Calculated properties

InIrLa [#12] / DFT (r2SCAN) / quadrupole coupling size (In) 230 MHz / highest NQR line (In) 35.8 MHz
In₂LiS₃I [#8] / r²SCAN+rVV10 / quadrupole coupling size (I) 936 MHz / highest NQR line (I) 273 MHz
InPd₃Sb₈ [#148] / r²SCAN+rVV10 / quadrupole coupling size (In) 3.12 MHz / highest NQR line (In) 0.521 MHz
CuPdLa₂As₂O₂ [#115] / DFT (r2SCAN) / quadrupole coupling size (Cu) 6.04 MHz / highest NQR line (Cu) 3.02 MHz / field gradient Vzz (As) -5.60 ×10²¹ V/m² / field gradient's asymmetry (As) 0.17 / quadrupole coupling size (As) 42.1 MHz / highest NQR line (As) 21.1 MHz
MnNa₂RbI₆ [#1] / r²SCAN+U+rVV10 / quadrupole coupling size (Mn) 9.75 MHz / highest NQR line (Mn) 2.67 MHz
Ba2MgZn3Si4 [P-4m2] / DFT (r2SCAN) / quadrupole coupling size (Mg) 3.73 MHz / highest NQR line (Mg) 1.12 MHz
TiMnCo2Ir2In2 [P-4m2] / DFT (r2SCAN) / quadrupole coupling size (Mn) 1.90 MHz / highest NQR line (Mn) 0.570 MHz / field gradient Vzz (Co) -1.57 ×10²¹ V/m² / field gradient's asymmetry (Co) 0.01 / quadrupole coupling size (Co) 15.9 MHz / highest NQR line (Co) 3.42 MHz
HfNpSr₂O₆ [#12] / r²SCAN+U / quadrupole coupling size (Hf) 420 MHz / highest NQR line (Hf) 89.9 MHz
ScCuCaTe₃ [#62] / r²SCAN+rVV10 / quadrupole coupling size (Cu) 3.69 MHz / highest NQR line (Cu) 1.89 MHz / field gradient Vzz (Sc) 0.82 ×10²¹ V/m² / field gradient's asymmetry (Sc) 0.77 / quadrupole coupling size (Sc) 4.37 MHz / highest NQR line (Sc) 0.876 MHz
MgSb2F12 [P-1] / r²SCAN+rVV10 / quadrupole coupling size (Sb) 69.7 MHz / highest NQR line (Sb) 20.7 MHz
CuLaSrS₃ [#63] / DFT (r2SCAN) / quadrupole coupling size (La) 23.9 MHz / highest NQR line (La) 5.11 MHz / field gradient Vzz (Cu) -1.49 ×10²¹ V/m² / field gradient's asymmetry (Cu) 0.40 / quadrupole coupling size (Cu) 7.93 MHz / highest NQR line (Cu) 4.07 MHz
C₃H₇CoNO₇ [#19] / r²SCAN+U+rVV10 / quadrupole coupling size (Co) 105 MHz / highest NQR line (Co) 22.5 MHz
MnSrBaSe₃ [#62] / r²SCAN+rVV10 / quadrupole coupling size (Sr) 14.7 MHz / highest NQR line (Sr) 2.43 MHz / field gradient Vzz (Mn) -0.81 ×10²¹ V/m² / field gradient's asymmetry (Mn) 0.12 / quadrupole coupling size (Mn) 6.50 MHz / highest NQR line (Mn) 1.94 MHz
Ga₂Ni₆Tm₃ [#229] / DFT (r2SCAN) / quadrupole coupling size (Ga) 22.8 MHz / highest NQR line (Ga) 11.4 MHz
Al(OH)₂I·2H₂O [#15] / r²SCAN+rVV10 / quadrupole coupling size (I) 89.2 MHz / highest NQR line (I) 25.0 MHz
ZnAu₂LaGe [#119] / DFT (r2SCAN) / quadrupole coupling size (Zn) 5.91 MHz / highest NQR line (Zn) 1.77 MHz / field gradient Vzz (Ge) -4.61 ×10²¹ V/m² / field gradient's asymmetry (Ge) 0.00 / quadrupole coupling size (Ge) 21.9 MHz / highest NQR line (Ge) 3.64 MHz
NiSbSe [#31] / DFT (r2SCAN) / quadrupole coupling size (Sb) 372 MHz / highest NQR line (Sb) 111 MHz / field gradient Vzz (Se) -12.9 ×10²¹ V/m² / field gradient's asymmetry (Se) 0.93
Ti₄InCuSe₈ [#160] / DFT (r2SCAN) / quadrupole coupling size (In) 75.1 MHz / highest NQR line (In) 12.5 MHz
NiK₃BrF₆ [#127] / r²SCAN+U / quadrupole coupling size (Br) 9.06 MHz / highest NQR line (Br) 4.53 MHz
Mg6ZnAl [P-6m2] / DFT (r2SCAN) / quadrupole coupling size (Al) 0.676 MHz / highest NQR line (Al) 0.203 MHz
Hf₆ON [#163] / DFT (r2SCAN) / quadrupole coupling size (O) 0.096 MHz / highest NQR line (O) 0.029 MHz / field gradient Vzz (N) -0.35 ×10²¹ V/m² / field gradient's asymmetry (N) 0.00 / quadrupole coupling size (N) 0.171 MHz / highest NQR line (N) 0.128 MHz
PdIr₃Sr₂Ge₄ [#115] / DFT (r2SCAN) / quadrupole coupling size (Pd) 128 MHz / highest NQR line (Pd) 38.5 MHz
C₈H₈ClN₃S [#2] / r²SCAN+rVV10 / quadrupole coupling size (Cl) 68.0 MHz / highest NQR line (Cl) 34.1 MHz
Co₂La₂O₃Se₂ [#139] / DFT (r2SCAN) / quadrupole coupling size (Co) 96.3 MHz / highest NQR line (Co) 18.6 MHz / field gradient Vzz (Se) -1.56 ×10²¹ V/m² / field gradient's asymmetry (Se) 0.03